DFT results

Task: estimate the r2SCAN with spin–orbit coupling result for holes in the valence band of Ag2CdSiTe3Se in Cm, No. 8 (remark: The undoped crystal's own electrons and holes change the coefficient by 10 μV/K or more up to 10¹⁸ per cm³ at 600 K and up to 10¹⁹ at 900 K, and the second set's often at heavier doping and lower temperature too. Those values hang on the gap, and on giving electrons and holes the same relaxation time. r2SCAN usually makes a gap too narrow. HSE06 gives these bands a gap of 1.01 eV).
Answer: thermopower at 600 K for a doping level of 1e+18 cm⁻³ 592 μV/K, thermopower at 600 K for a doping level of 1e+19 cm⁻³ 409 μV/K, thermopower at 600 K for a doping level of 1e+20 cm⁻³ 235 μV/K and thermopower at 600 K for a doping level of 1e+21 cm⁻³ 100 μV/K

Q: What does DFT (r2SCAN) give for Ti2Nb5 in I4/mmm, No. 139?
A: The maximum on-site magnetic moment is 0.72 Bohr magnetons, the saturation magnetization is 0.00 T, the absolute DOS spin polarization at EF is 0.00 % and the energy advantage of parallel spin alignment over the best alternative arrangement is -16 meV per magnetic atom.

Task: estimate the PET-MAD-S 1.6 (machine-learned potential) result for LaY5Bi6 in C2/m, No. 12 (-2.4% uniaxial deformation along [100]).
Answer: atomic volume 32.2 Å³/atom

Q: What does DFT (r2SCAN) give for Hf2Fe7 in C2/m, No. 12?
A: The theoretical density is 10.1 g/cm^3.

Task: estimate the DFT (r2SCAN) result for PdZrF6 in Fm-3m.
Answer: avg. Bader charge (Pd) 1.44 e, avg. Bader charge (Zr) 2.90 e and avg. Bader charge (F) -0.72 e

Task: estimate the r2SCAN with spin–orbit coupling result for electrons in the conduction band of HgGeS in P3m1, No. 156 (remark: The undoped crystal's own electrons and holes change the coefficient by 10 μV/K or more up to 10¹⁹ per cm³ at 900 K, and the second set's often at heavier doping and lower temperature too. Those values hang on the gap, and on giving electrons and holes the same relaxation time. r2SCAN usually makes a gap too narrow. HSE06 gives these bands a gap of 0.94 eV).
Answer: (S²σ/τ)_max at T = 300 K 11 ×10¹⁰ W/(m K² s), (S²σ/τ)_max at T = 600 K 29 ×10¹⁰ W/(m K² s) and (S²σ/τ)_max at T = 900 K 61 ×10¹⁰ W/(m K² s)

Task: estimate the DFT (r2SCAN) result for LiHfPd6 in P4/mmm, No. 123.
Answer: NN Li–Pd separation 2.76 Å, shortest Pd–Pd bond length 2.77 Å and NN Hf–Pd separation 2.78 Å

Q: What does r2SCAN shifted to the HSE06 gap give for AcBiV2O8 in I-4m2, No. 119?
A: The n⊥c (λ = 589 nm) is 2.10 and the refractive index nc at 589 nm is 2.32.

Task: estimate the PET-OMAD-S (machine-learned potential) result for Ti in R-3m (-0.8% uniaxial strain along [1-100]).
Answer: strain energy Es 0.188 meV/atom and σ_uniaxial (tensile > 0) -0.390 GPa

Q: What does MACE-MPA-0 (machine-learned potential) give for ordered Cd0.2Hg0.8Se0.4Te0.6 in R3m, No. 160?
A: The softest optical mode frequency at q = 0 (negative if unstable) is 17.41 cm^-1.

Q: What does WC give for a (010) slab of SrGaTaO5 in C2/c, No. 15 (9.2 Å thick)?
A: The theoretical electronic band gap is 1.40 eV.

Q: What does r2SCAN+rVV10 with HSE06 band edges give for a selenium-site vacancy in ordered Mg0.2Cd0.8Se in I-4, No. 82 (Wyckoff position 2c at (0, 0.5, 0.25), growth conditions giving the defect its lowest formation energy) (remark: further charges may be stable)?
A: The formation energy (charge +2, Fermi level at VBM) is -0.60 eV, the formation energy (charge +1, Fermi level at VBM) is 0.90 eV and the formation energy (charge 0, Fermi level at VBM) is 1.57 eV.